Calculated properties

Calculations on orthorhombic K2Zn2Be2Si3O11 (Imma, No. 74) with r2SCAN meta-GGA yield a square root of the a-axis mean-square displacement of Be at 298 K of 0.073 angstrom, a square root of the b-axis mean-square displacement of Be at 298 K of 0.084 angstrom, a u_rms,∥c(Be, 298 K) of 0.088 angstrom, a square root of the a-axis mean-square displacement of Si at 298 K of 0.068 angstrom, a square root of the b-axis mean-square displacement of Si at 298 K of 0.065 angstrom and a u_rms,∥c(Si, 298 K) of 0.069 angstrom.

Calculations on monoclinic CuHg2AlSe4 (Cm, No. 8) (under uniaxial strain of -1% in the [001] direction) with DFT (PBEsol) yield a volume per atom of 24.8 Å^3/atom.

With rVV10, we obtain for monoclinic SrPb3O4 (Pm, No. 6) (remark: doubtful) a hole effective mass (harmonic mean over directions) of 0.674 m_e.

Calculations on orthorhombic Ba3Fe2TiO8 (Ama2, No. 40) with HSE06 hybrid DFT yield a maximum absolute local magnetic moment on Fe (atomic-sphere integration) of 3.79 μ_B and a maximum absolute local magnetic moment on O (atomic-sphere integration) of 0.18 μ_B.

With r2SCAN meta-GGA, we obtain for tetragonal La2RhIrGa (P4/nmm, No. 129) a ρ × λ (worst axis) of 60.4 ×10⁻¹⁶ Ω m².

With r2SCAN+rVV10, we obtain for LaSn2Sb (P4/mmm) a minimum La–Sb interatomic distance of 3.31 angstrom and a dNN(Sn–Sn) of 3.31 angstrom.

With PET-OMat-S (machine-learned potential), we obtain for W3VC2Si2 (P3m1) a lowest zone-center optical phonon frequency (negative if imaginary) of 70.72 cm^-1.

With r2SCAN meta-GGA, we obtain for jeppeite (K2Ti6O13) (C2/m) an ε∞ of 4.79, an ionic contribution to the dielectric constant of 28.3, a n of 2.19, a Δn of 0.252, a sub-bandgap reflectance of 0.139 and an electronic polarizability of 35.5 Å³ per formula unit.

Calculations on Pnma Ni2Si(001) on Pnma K2SO4(010) with r2SCAN+rVV10 with HSE06 band edges (remark: this method failed a lab check: a barrier's change between two metals on one substrate) yield a ΦBn of 2.82 eV and a ΦBp of 4.76 eV.

Calculations on tetragonal KNaSmTaO5 (P4/nmm, No. 129) with r2SCAN shifted to the HSE06 gap yield a zero-frequency electronic refractive index of 1.83, an ε∞ of 3.34, a refractive index at a wavelength of 589 nm of 1.85, a static electronic birefringence of 0.008, an optical birefringence at 589 nm of 0.010 and an Abbe number (νd) of 44.

With r2SCAN shifted to the HSE06 gap, we obtain for Ba2SmNbO6 (Fm-3m) (remark: 4f levels left out) a zero-frequency electronic refractive index of 2.05, an ε∞ of 4.22, a refractive index at a wavelength of 589 nm of 2.10, an Abbe number (νd) of 30, a direct absorption onset at α = 1 μm⁻¹ of 4.66 eV and a calculated onset energy in excess of the band gap Eg of 0.20 eV.

Calculations on hexagonal Y3RhPt2Sn3 (P-62m, No. 189) with r2SCAN meta-GGA yield an absorption cross section per particle volume (C_abs/V) for a small sphere immersed in water, 400 to 700 nm of 12 μm²/μm³ and an absorption cross section per particle volume (C_abs/V) for a small sphere immersed in water, 700 to 1350 nm of 4.5 μm²/μm³.

With r2SCAN+U, we obtain for monoclinic RbNaPu2I8 (P2/m, No. 10) a volume per atom of 47.2 Å^3/atom.

Calculations on Tl6RuO6 (R-3) with r2SCAN meta-GGA yield an absolute local spin moment on Ru including SOC of 1.15 μ_B and a net spin magnetisation including spin-orbit coupling of 1.98 μB per formula unit.

Calculations on S on O's site in alpha-Al2O3 (R-3c) (in the growth that favours it most) with r2SCAN with HSE06 band edges (remark: further charges may be stable) yield a midgap formation energy of 3.58 eV.

With r2SCAN + spin-orbit coupling, we obtain for electrons in AgAuTe (C2/m) (remark: The undoped crystal's own electrons and holes change the coefficient by 10 μV/K or more up to 10²⁰ per cm³ at 300 K, up to 10²⁰ at 600 K and up to 10²¹ at 900 K, and the second set's often at heavier doping and lower temperature too. Those values, of which some even have their sign reversed, hang on the overlap, and on giving electrons and holes the same relaxation time. r2SCAN can close a real gap. HSE06 gives these bands no gap) a S (600 K, doping 1e+18 cm⁻³) of 15 μV/K, a S (600 K, doping 1e+19 cm⁻³) of 14 μV/K, a S (600 K, doping 1e+20 cm⁻³) of 13 μV/K and a S (600 K, doping 1e+21 cm⁻³) of -13 μV/K.

With r2SCAN+U+rVV10, we obtain for monoclinic Fe(AsF3)2(AsF6)2 (P21/c, No. 14) a net magnetic moment μ of 0.17 μB/atom.

With r2SCAN+rVV10, we obtain for orthorhombic Rb2AmCl5 (Pnma, No. 62) an on-site magnetic moment m_Am of 5.76 μ_B.

Calculations on the hexagonal Sr(0001)/cubic LaAlO3(110) interface with r2SCAN+rVV10 (remark: this method failed a lab check: work of separation) yield a W_sep of 1.14 J/m2.

Calculations on monoclinic BaRhPdBi2 (P21/m, No. 11) with r2SCAN+rVV10 yield a crystal density of 10.1 g cm⁻³.

Calculations on rhombohedral Ti4IrNi3 (R-3m, No. 166) ((0001)-plane biaxial strain: -0.8%) with r2SCAN meta-GGA yield a volume per atom of 13.7 Å^3/atom.

Calculations on Mg replacing In in tetragonal Sr2InTaO6 (I4/m, No. 87) (defect formation energy minimized over growth conditions) with r2SCAN with HSE06 band edges (remark: further charges may be stable; The perfect crystal gains by a distortion that a defect or a carrier set off in another calculation, so it is probably unstable at 0 K, and these numbers are for the undistorted form) yield a formation energy at the VBM for charge state -1 of 2.21 eV.

With r2SCAN meta-GGA, we obtain for a neutral Ni-site vacancy in trigonal NiPt2Be3 (P-3m1, No. 164) (Ni-rich) a ΔEf of 1.01 eV.

Calculations on monoclinic CdSnSbAs (Cc, No. 9) with HSE06 hybrid DFT yield a calculated band gap of 0.18 eV.

With PET-OMAD-S (machine-learned potential), we obtain for Cl replacing Te in tetragonal Bi2O2Te (I4/mmm, No. 139) (on 1 of 5 sublattice sites) a substitutional energy of -1.12 eV.

Calculations on monoclinic BaCuInF7 (C2/c, No. 15) with r2SCAN+U yield an E_above_hull of 9 meV atom⁻¹ and a crystal density of 5.25 g cm⁻³.

With r2SCAN, harmonic, we obtain for monoclinic ordered Mg0.25Zn0.75S (C2, No. 5) a lowest zone-centre optical mode frequency calculated with r2SCAN (negative if imaginary) of 39 cm^-1, a highest q = 0 phonon frequency from the analytic part of the r2SCAN dynamical matrix of 384 cm^-1, an ω_min at cell-doubling q-points (r2SCAN, negative if imaginary) of 21 cm^-1, a wavenumber of the largest imaginary mode at the r²SCAN level (written as negative, 0 if absent) of 0 cm^-1, a r²SCAN maximum phonon frequency ω_max of 393 cm^-1 and a mode-averaged phonon frequency ω_avg from the r2SCAN meta-GGA of 204 cm^-1.

With r2SCAN meta-GGA, we obtain for Ga2Al4N3As3 (Cm) an a-axis lattice constant of 18.63 angstrom, a cell parameter along the b axis of 3.534 angstrom, a c of 6.167 angstrom, a crystal density of 4.446 g cm⁻³, an average nearest-neighbour interatomic distance of 2.063 angstrom and a ∠(a, c) of the conventional cell of 109.0 °.

With DFT-LDA, we obtain for tetragonal WSi (P4/nmm, No. 129) (ε = +2% along [100], all other strain components zero) a lowest zone-center optical phonon frequency (negative if imaginary) of 165.1 cm^-1.

Calculations on tetragonal CrNbN (P4/nmm, No. 129) with r2SCAN meta-GGA yield an absorption cross section per particle volume (C_abs/V) for a small sphere immersed in water, 400 to 700 nm of 9.4 μm²/μm³ and an absorption cross section per particle volume (C_abs/V) for a small sphere immersed in water, 700 to 1350 nm of 5.3 μm²/μm³.

With MACE-MPA-0 (machine-learned potential), we obtain for tetragonal Mn2FeSi (P4/mmm, No. 123) a bulk modulus B of 135 GPa.

With r2SCAN+rVV10, we obtain for orthorhombic Hg2CdZnS4 (Pmn21, No. 31) (temperature: 300) a maximum directional lattice thermal conductivity at 300 K from the Boltzmann transport equation with r2SCAN of 1.11 W/m·K, an isotope-pure κph at T = 300 K, averaged over directions (BTE, r2SCAN) of 0.84 W/m·K, a 4-phonon to total scattering rate ratio τ_4ph⁻¹/τ_tot⁻¹ for heat-carrying modes at 300 K (r2SCAN with dispersion correction) of 34 %, a mean free path above which phonons carry half of the heat at 300 K (Boltzmann transport, r²SCAN) of 8.2 nm, a phononic thermal conductivity κph parallel to the crystallographic a axis at 300 K from the BTE at the r2SCAN level of 1.11 W/m·K and a κL along b at 300 K (r2SCAN, phonon BTE) of 0.62 W/m·K.